Computed values

Within r2SCAN, CrFeIr2 (No. 123) is found to have a largest sphere-integrated spin magnetisation of 3.11 Bohr magnetons.
Li2PaSe3 (Immm) was studied in r2SCAN+rVV10, where its largest sphere-integrated spin magnetisation equals 0.98 Bohr magnetons.
Fr2USe3 (No. 63) was studied in r2SCAN+rVV10, where its largest sphere-integrated spin magnetisation equals 1.89 Bohr magnetons.
Within r2SCAN+rVV10, Tl3La2NpSe6 (No. 12) is found to have a largest sphere-integrated spin magnetisation of 3.71 Bohr magnetons.
Within r2SCAN+rVV10, TlCmTe2 (R-3m) is found to have a largest sphere-integrated spin magnetisation of 6.85 Bohr magnetons.
Within r2SCAN, Sc2AgSn (No. 123) is found to have a largest sphere-integrated spin magnetisation of 0.30 Bohr magnetons.
YMnIr (Imma) was studied in r2SCAN, where its largest sphere-integrated spin magnetisation equals 3.53 Bohr magnetons, its splitting between spin-up and spin-down bands averaged over the top 1 eV of filled states equals 0.175 eV, its average spin splitting in the lowest 1 eV of unoccupied states equals 0.22 eV, its maximal spin polarization P of the charge current equals 24 % and its stabilization energy of the best altermagnetic state over the best competing magnetic state equals 42 meV per magnetic atom.
SrEuNiO2Br2 (No. 107) was studied in r2SCAN+U, where its largest sphere-integrated spin magnetisation equals 6.68 Bohr magnetons.
In experiments on CaMn2O4 (orthorhombic, Pbcm), the ordered moment is 3.6 μB (for Mn, 4.2 K). CaMn2O4 (No. 70) was studied in r2SCAN+U, where its largest sphere-integrated spin magnetisation equals 3.30 Bohr magnetons, its splitting between spin-up and spin-down bands averaged over the top 1 eV of filled states equals 0.088 eV, its average spin splitting in the lowest 1 eV of unoccupied states equals 0.028 eV and its stabilization energy of the best altermagnetic state over the best competing magnetic state equals 2.3 meV per magnetic atom.
Ba2CaCu2HgO6 (No. 123) was studied in r2SCAN+U, where its largest sphere-integrated spin magnetisation equals 0.55 Bohr magnetons.
Within r2SCAN+rVV10, BiCrTe2 (No. 166) is found to have a largest sphere-integrated spin magnetisation of 3.04 Bohr magnetons.
Within r2SCAN+rVV10, GdI2Cl (C2/m) is found to have a largest sphere-integrated spin magnetisation of 6.95 Bohr magnetons.
Within r2SCAN, Rb2KRuOF5 (No. 107) is found to have a largest sphere-integrated spin magnetisation of 0.90 Bohr magnetons.
FeRu5Ga6 (No. 71) was studied in r2SCAN, where its largest sphere-integrated spin magnetisation equals 3.04 Bohr magnetons.
Within r2SCAN, V4Mn2Ge3C3 (No. 15) is found to have a largest sphere-integrated spin magnetisation of 2.75 Bohr magnetons and a stabilization energy of the best altermagnetic state over the best competing magnetic state of -53 meV per magnetic atom.
NaGd(NH2)4 (C2/c) was studied in r2SCAN, where its largest sphere-integrated spin magnetisation equals 6.89 Bohr magnetons.
La2FeSbO7 (No. 74) was studied in r2SCAN+U, where its largest sphere-integrated spin magnetisation equals 4.04 Bohr magnetons, its splitting between spin-up and spin-down bands averaged over the top 1 eV of filled states equals 0.056 eV, its average spin splitting in the lowest 1 eV of unoccupied states equals 0.021 eV and its stabilization energy of the best altermagnetic state over the best competing magnetic state equals 3.7 meV per magnetic atom.
LaTi4Se8 (No. 166) was studied in r2SCAN, where its largest sphere-integrated spin magnetisation equals 0.72 Bohr magnetons.
Tl2CoBr4 (No. 11) was studied in r2SCAN+U+rVV10, where its largest sphere-integrated spin magnetisation equals 2.58 Bohr magnetons.
SrCaMn(PO4)2 (No. 2) was studied in r2SCAN+U, where its largest sphere-integrated spin magnetisation equals 4.14 Bohr magnetons.
RaLaCuO2(BO3) (No. 100) was studied in r2SCAN+U, where its largest sphere-integrated spin magnetisation equals 0.59 Bohr magnetons, its splitting between spin-up and spin-down bands averaged over the top 1 eV of filled states equals 0.014 eV, its average spin splitting in the lowest 1 eV of unoccupied states equals 0.011 eV and its stabilization energy of the best altermagnetic state over the best competing magnetic state equals 0.0 meV per magnetic atom.
Zr10CrSb4As (No. 97) was studied in r2SCAN, where its largest sphere-integrated spin magnetisation equals 2.83 Bohr magnetons.
LaFe2PaO8 (No. 119) was studied in r2SCAN+U, where its largest sphere-integrated spin magnetisation equals 3.78 Bohr magnetons.
Within r2SCAN+rVV10, KPuH2Br8 (No. 2) is found to have a largest sphere-integrated spin magnetisation of 3.50 Bohr magnetons.